{"compound": "chalcopyrite copper aluminum ditelluride", "method": "PBEsol, with HSE06's band energies", "acoustic phonons' share of the holes' resistance, to the nearest 5% [%]": 5, "momentum relaxation time of holes [fs]": 110, "hole mobility along c, where the crystal is tetragonal, trigonal or hexagonal [cm²/(V s)]": 480, "hole mobility from full matrix elements, along the best axis [cm²/(V s)]": 480, "size of the Seebeck coefficient with 10¹⁸ holes per cm³, by that model [μV/K]": 370, "holes' density-of-states mass on HSE06's bands [mₑ]": 0.46}
{"compound": "chalcopyrite BeGeP2", "method": "PBEsol, with HSE06's band energies", "acoustic phonons' share of the holes' resistance, to the nearest 5% [%]": 20, "momentum relaxation time of holes [fs]": 100, "hole mobility along c, where the crystal is tetragonal, trigonal or hexagonal [cm²/(V s)]": 390, "hole mobility from full matrix elements, along the best axis [cm²/(V s)]": 440, "size of the Seebeck coefficient with 10¹⁸ holes per cm³, by that model [μV/K]": 420, "holes' density-of-states mass on HSE06's bands [mₑ]": 0.62}